First-principles data

Compound  Space group  Functional  Remark  Result
KNa2VO4  Cmcm  r2SCAN  -  magnetic moment 0.00 μB/formula unit
MnSbTe  P3m1  r2SCAN+rVV10  other calculations of this phase find no net moment  net magnetic moment 2.88 μB per formula unit
Rb$_4$Nb$_{12}$O$_{19}$  I4/mmm  r2SCAN  -  total spin moment 0.00 μB/formula unit
RbPrSe$_4$  P4/nbm  r2SCAN+rVV10  4f moments left out  magnetic moment 0.00 μB/formula unit